Simulation summary

formula; space group; case; theory; median mean free path of heat carriers [nm]; median group velocity of heat-carrying phonons [km/s]; thermal-conductivity-weighted median phonon lifetime [ps]
copper gallium sulfide; #31; calculated at 300 K; r²SCAN; 120; 2.6; 40